HSE06 gives NaBi3V2O10 [P1] a calculated minimum direct band gap of 4.03 eV, a calculated Eg^SOC of 3.59 eV and a calculated lowest direct bandgap including spin-orbit interaction of 3.62 eV.